Calculated properties

compound & symmetry & functional & remark & total magnetic moment [μB/formula unit] \\
\hline
MnCo$_4$Ni$_3$ & P-4m2, no. 115 & DFT-PBEsol & another spin order may be lower & 11.48 \\
La$_4$O$_4$Se$_3$ & C2/m, no. 12 & r²SCAN+D4 & - & 0.00 \\
Hf$_2$TiVO$_8$ & Imm2, no. 44 & DFT-PBEsol & another spin order may be lower & 1.00 \\
CsZnScTe$_3$ & Cmcm, no. 63 & r²SCAN+rVV10 & - & 0.00 \\
RbPtNiF5 & Imma & PBE+U & - & 0.00 \\
Ba$_7$Ta$_6$O$_{21}$ & C2/m, no. 12 & DFT-r2SCAN & - & 0.00 \\
NiPd3Te4Se4 & P3m1 & r²SCAN+rVV10 & - & 0.00 \\
Fe$_2$Tc$_2$O$_7$ & I4$_1$/amd, no. 141 & DFT-r2SCAN & - & 0.01 \\
RuAsP & Pmn2$_1$, no. 31 & r²SCAN+rVV10 & - & 0.00 \\
Ti$_4$Os$_3$Be & P4/mmm, no. 123 & DFT-r2SCAN & - & 0.00 \\
BaCu2SiTe4 & P3121 & r²SCAN+rVV10 & - & 0.00 \\
Ti$_{10}$NbW$_2$MoN$_{14}$ & P1, no. 1 & DFT-r2SCAN & - & 0.00 \\